{"compound": "BaGd2ZnO5", "space_group": "Pnma", "method": "r2SCANh", "unit cell volume [Å³]": 512.6, "number of atoms in the cell": 36, "volume per atom [Å³]": 14.24}
{"compound": "NiTeO3·H2O", "space_group": "Pmn2_1, #31", "method": "r2SCAN+U", "conventional cell volume (Z = 2) [Å³]": 204.2}
{"compound": "Ti3HgH3", "space_group": "Pm-3n, #223", "method": "r2SCAN meta-GGA", "cell volume [Å³]": 153.2, "number of atoms in the cell": 14}
{"compound": "Sr2HfZrO6", "space_group": "I4/m, #87", "method": "DFT (PBEsol)", "unit cell volume [Å³]": 272.0, "number of formula units Z": 2}
{"compound": "Zr2TaRh", "space_group": "Cmmm, #65", "method": "BEEF-vdW", "cell volume V (8 atoms) [Å³]": 153.8}
{"compound": "Eu2FeSb2", "space_group": "P6_3mc, #186", "method": "PBE+U", "unit cell volume [Å³]": 295.7, "number of formula units Z": 2}
{"compound": "AgScSe2", "space_group": "P-3m1, #164", "method": "HSE06 hybrid DFT", "volume of the conventional unit cell [Å³]": 87.76, "number of formula units Z": 1, "volume per atom [Å³]": 21.94}
{"compound": "ScIn2N3", "space_group": "Pc, #7", "method": "r2SCAN meta-GGA", "cell volume V [Å³]": 1021, "number of formula units Z": 12, "volume per atom [Å³]": 14.18}
{"compound": "Nb2Mo3", "space_group": "R-3m", "method": "PET-OMAD-S (machine-learned potential)", "unit cell volume (hexagonal axes, 15 atoms) [Å³]": 241.8}
{"compound": "La3CoAl3Sn2", "space_group": "P-62m, #189", "method": "r2SCAN meta-GGA", "unit cell volume (Z = 1) [Å³]": 221.3}
{"compound": "Ti3Al2", "space_group": "R-3m, #166", "method": "DFT-LDA", "remark": "doubtful", "conventional cell volume (hexagonal axes, Z = 3) [Å³]": 234.7}
{"compound": "MoPd", "space_group": "Pmma", "method": "EAM (force field)", "unit cell volume [Å³]": 65.59, "number of formula units Z": 2}
{"compound": "Cr14VS20", "space_group": "C2/m, #12", "method": "r2SCAN meta-GGA", "cell volume (Z = 2) [Å³]": 1172}
{"compound": "AgAuSb2Te2", "space_group": "Cm, #8", "method": "HSEsol+SOC", "unit-cell volume (Z = 2) [Å³]": 324.1}
{"compound": "La4AgAl", "space_group": "P4/mmm, #123", "method": "r2SCAN meta-GGA", "unit cell volume [Å³]": 181.9, "number of formula units Z": 1}
{"compound": "Ge7C", "space_group": "Pmm2", "method": "DFT (PBEsol)", "volume of the conventional unit cell (Z = 1) [Å³]": 158.2}